First-principles data

hybrid DFT (HSE06) gives the Si–H complex (Si_Al–Hᵢ) in theta-aluminium oxide an E(+2/0) - E_VBM of 3.60 eV and an E_CBM - E(+2/0) of 2.97 eV.